r²SCAN run on orthorhombic Mg₂SrO₃ (No. 71) finished: electron Fröhlich coupling constant = 2.39, electron polaron binding energy = 146 meV, polaron-renormalized electron effective mass = 0.69 m₀, Fröhlich polaron coupling constant for holes = 3.96, hole-polaron binding energy Eb = 244 meV, mean polar LO phonon energy = 59 meV
r²SCAN+rVV10 and r²SCAN run on monoclinic BaSn₂O₄H₂ (No. 11) finished: electron Fröhlich coupling constant = 2.42, electron polaron binding energy = 93 meV, polaron-renormalized electron effective mass = 1.3 m₀, Fröhlich polaron coupling constant for holes = 3.99, hole-polaron binding energy Eb = 162 meV, mean polar LO phonon energy = 37 meV
r²SCAN+rVV10 and r²SCAN run on monoclinic Ga₂InSb₃ (No. 9) finished: electron Fröhlich coupling constant = 0.018, electron polaron binding energy = 0.47 meV, polaron-renormalized electron effective mass = 0.021 m₀, Fröhlich polaron coupling constant for holes = 0.065, hole-polaron binding energy Eb = 1.7 meV, m* (hole polaron) = 0.26 m₀
r²SCAN run on orthorhombic Al₂CO (aluminum monoxycarbide) (No. 33) finished: electron Fröhlich coupling constant = 0.739, electron polaron binding energy = 68 meV, polaron-renormalized electron effective mass = 0.34 m₀, Fröhlich polaron coupling constant for holes = 1.63, hole-polaron binding energy Eb = 152 meV, m* (hole polaron) = 1.9 m₀
r²SCAN run on monoclinic Ba(N₃)₂ (barium azide) (No. 11) finished: electron Fröhlich coupling constant = 5.28, electron polaron binding energy = 176 meV, Fröhlich polaron coupling constant for holes = 9.65, mean polar LO phonon energy = 31 meV
r²SCAN run on oxide argyrodite Li₆O₅PBr finished: electron Fröhlich coupling constant = 3.10, electron polaron binding energy = 188 meV, polaron-renormalized electron effective mass = 1.1 m₀, mean polar LO phonon energy = 58 meV
r²SCAN run on Cs2NaVO4 (P21/m) finished: electron Fröhlich coupling constant = 8.36, Fröhlich polaron coupling constant for holes = 12.8, mean polar LO phonon energy = 32 meV
r²SCAN run on orthorhombic calcium hafnate finished: electron Fröhlich coupling constant = 2.81, electron polaron binding energy = 210 meV, Fröhlich polaron coupling constant for holes = 3.51, hole-polaron binding energy Eb = 266 meV, mean polar LO phonon energy = 72 meV
r²SCAN run on monoclinic Ti₄Sr₂O₉F₂ (No. 12) finished: electron Fröhlich coupling constant = 4.50, electron polaron binding energy = 368 meV, Fröhlich polaron coupling constant for holes = 4.90, hole-polaron binding energy Eb = 413 meV, mean polar LO phonon energy = 78 meV
r²SCAN run on monoclinic LiKN₂H₄S₂O₆ (No. 4) finished: electron Fröhlich coupling constant = 3.51, electron polaron binding energy = 163 meV, polaron-renormalized electron effective mass = 1.2 m₀, Fröhlich polaron coupling constant for holes = 14.1, mean polar LO phonon energy = 44 meV
r²SCAN run on 2H-silver indium oxide (No. 194) finished: electron Fröhlich coupling constant = 0.657, electron polaron binding energy = 42 meV, polaron-renormalized electron effective mass = 0.36 m₀, mean polar LO phonon energy = 64 meV
r²SCAN+rVV10 and r²SCAN run on Hg(NH2)Cl (Pmma) finished: electron Fröhlich coupling constant = 3.58, electron polaron binding energy = 79 meV, polaron-renormalized electron effective mass = 1.3 m₀, mean polar LO phonon energy = 21 meV
r²SCAN+rVV10 and r²SCAN run on orthorhombic NaKTe (No. 62) finished: electron Fröhlich coupling constant = 1.54, electron polaron binding energy = 31 meV, polaron-renormalized electron effective mass = 0.31 m₀, Fröhlich polaron coupling constant for holes = 3.49, hole-polaron binding energy Eb = 72 meV, mean polar LO phonon energy = 20 meV
r²SCAN+rVV10 and r²SCAN run on rhombohedral ordered CdTe₀.₈S₀.₂ (No. 160) finished: electron Fröhlich coupling constant = 0.349, electron polaron binding energy = 8.2 meV, polaron-renormalized electron effective mass = 0.12 m₀, Fröhlich polaron coupling constant for holes = 0.804, hole-polaron binding energy Eb = 19 meV, mean polar LO phonon energy = 23 meV
r²SCAN+rVV10 and r²SCAN run on 1T-hafnium diselenide finished: electron Fröhlich coupling constant = 1.34, electron polaron binding energy = 32 meV, polaron-renormalized electron effective mass = 0.69 m₀, mean polar LO phonon energy = 23 meV
r²SCAN run on orthorhombic Ag₂CaSiS₄ (No. 23) finished: electron Fröhlich coupling constant = 1.30, electron polaron binding energy = 34 meV, polaron-renormalized electron effective mass = 0.37 m₀, Fröhlich polaron coupling constant for holes = 1.54, hole-polaron binding energy Eb = 40 meV, m* (hole polaron) = 0.55 m₀
r²SCAN run on rhombohedral InY₃O₆ (No. 148) finished: electron Fröhlich coupling constant = 1.67, electron polaron binding energy = 124 meV, polaron-renormalized electron effective mass = 0.64 m₀, mean polar LO phonon energy = 73 meV
r²SCAN+rVV10 and r²SCAN run on tetragonal bismuth oxyiodide (No. 129) finished: electron Fröhlich coupling constant = 1.97, electron polaron binding energy = 53 meV, Fröhlich polaron coupling constant for holes = 2.85, hole-polaron binding energy Eb = 79 meV, mean polar LO phonon energy = 27 meV
r²SCAN run on triclinic Ca₂V₂O₇ (calcium pyrovanadate) (No. 2) finished: electron Fröhlich coupling constant = 18.1, Fröhlich polaron coupling constant for holes = 6.87, mean polar LO phonon energy = 61 meV
r²SCAN run on weberite-type NbLa₃O₇ (No. 62) finished: electron Fröhlich coupling constant = 4.49, electron polaron binding energy = 321 meV, Fröhlich polaron coupling constant for holes = 4.71, hole-polaron binding energy Eb = 344 meV, mean polar LO phonon energy = 68 meV
r²SCAN run on tetragonal Bi₂Ni₄Ti₃Sb₂ (No. 121) finished: electron Fröhlich coupling constant = 0.224, electron polaron binding energy = 7.5 meV, polaron-renormalized electron effective mass = 1.3 m₀, Fröhlich polaron coupling constant for holes = 0.183, hole-polaron binding energy Eb = 6.2 meV, m* (hole polaron) = 0.82 m₀
r²SCAN run on orthorhombic Sr₂P₂O₇ (strontium pyrophosphate) (No. 62) finished: electron Fröhlich coupling constant = 3.71, electron polaron binding energy = 174 meV, polaron-renormalized electron effective mass = 1.2 m₀, Fröhlich polaron coupling constant for holes = 10.1, mean polar LO phonon energy = 44 meV
r²SCAN+rVV10 and r²SCAN run on orthorhombic Sr₂BaAs₄ (No. 43) finished: electron Fröhlich coupling constant = 0.869, electron polaron binding energy = 17 meV, polaron-renormalized electron effective mass = 0.59 m₀, mean polar LO phonon energy = 19 meV
r²SCAN run on rhombohedral Y₂O₃ (yttrium oxide) (No. 167) finished: electron Fröhlich coupling constant = 1.95, electron polaron binding energy = 148 meV, polaron-renormalized electron effective mass = 0.81 m₀, mean polar LO phonon energy = 74 meV
r²SCAN run on tetragonal Bi₂Ni₄Zr₃Sb₂ (No. 121) finished: electron Fröhlich coupling constant = 0.209, electron polaron binding energy = 6.0 meV, polaron-renormalized electron effective mass = 0.92 m₀, Fröhlich polaron coupling constant for holes = 0.232, hole-polaron binding energy Eb = 6.7 meV, mean polar LO phonon energy = 29 meV